Within DFT-HSE06, CuAu-I ordered InGaAs2 in P-4m2, no. 115 is found to have a least vertical distance from the electrons' band to the next, near its edge, in HSE06, up to 5 eV of 1.31 eV.